Within r2SCAN, Pb2RuF8 in C2/m is found to have a ΔE to next VB (same spin) of 0.65 eV.

Hg2CuTi-type Ti₂CoGa was studied in r2SCAN (remark: doubtful), where its unit-cell parameter a equals 6.092 Å, its density equals 6.593 g/cc and its average nearest-neighbor distance ⟨dNN⟩ equals 2.638 Å.